Simulation summary

Compound, Space group, Functional, Result
Ca2BN2F, Pnma, DFT-r2SCAN, electric field gradient (EFG) V_zz at boron nuclei -3.48 ×10²¹ V/m²; asymmetry parameter η of the B EFG tensor 0.01; B quadrupolar coupling constant C_Q (absolute value) 3.42 MHz; position of the highest-frequency peak in the boron NQR spectrum 1.71 MHz; electric field gradient (EFG) V_zz at fluorine nuclei 0.60 ×10²¹ V/m²; asymmetry parameter η of the F EFG tensor 0.51
CaAu2Sn3, C2/m, DFT-r2SCAN, electric field gradient (EFG) V_zz at calcium nuclei 1.75 ×10²¹ V/m²; asymmetry parameter η of the Ca EFG tensor 0.15; Ca quadrupolar coupling constant C_Q (absolute value) 1.73 MHz; position of the highest-frequency peak in the calcium NQR spectrum 0.370 MHz
Ti4Zn5Al2, P2/m, DFT-r2SCAN, electric field gradient (EFG) V_zz at aluminum nuclei 1.44 ×10²¹ V/m²; asymmetry parameter η of the Al EFG tensor 0.34; Al quadrupolar coupling constant C_Q (absolute value) 5.09 MHz; position of the highest-frequency peak in the aluminum NQR spectrum 1.49 MHz
LaPaN2Te, I4mm, DFT-r2SCAN, electric field gradient (EFG) V_zz at nitrogen nuclei 1.33 ×10²¹ V/m²; asymmetry parameter η of the N EFG tensor 0.49; N quadrupolar coupling constant C_Q (absolute value) 0.658 MHz; position of the highest-frequency peak in the nitrogen NQR spectrum 0.573 MHz; electric field gradient (EFG) V_zz at tellurium nuclei 1.20 ×10²¹ V/m²; asymmetry parameter η of the Te EFG tensor 0.00